First-principles data

AgGaSe2 [No. 84] was studied in GGA-PBEsol, where its entropy at 298.15 K equals 174.16 J/(mol K). Measurements on AgGaSe2 (I-42d) find a standard entropy of 159.6 J/(mol K) (298 K, EMF).
hcp Pb (initial structure: C2/m) was studied in GGA-PBEsol, where its entropy at 298.15 K equals 63.15 J/(mol K). When Pb (fcc, Fm-3m) is measured, the standard entropy is 15.51 cal/(mol K) (298 K).
B5N4Sb [No. 82] was studied in PET-OMAD-S (machine-learned potential), where its entropy at 298.15 K equals 78.17 J/(mol K).
ordered Hf0.5Zr0.5Ge [No. 123] was studied in GGA-PBEsol, where its entropy at 298.15 K equals 64.68 J/(mol K).
Within PET-OMAD-S (machine-learned potential), KMgSb [No. 129] is found to have an entropy at 298.15 K of 119.52 J/(mol K).
PbMgSeTe [No. 160] was studied in GGA-PBEsol, where its entropy at 298.15 K equals 178.60 J/(mol K).
Within PET-OMAD-S (machine-learned potential), Ca2NF [No. 166] is found to have an entropy at 298.15 K of 94.16 J/(mol K).
HfTaN2 [No. 164] was studied in PET-OMAD-S (machine-learned potential), where its entropy at 298.15 K equals 90.56 J/(mol K).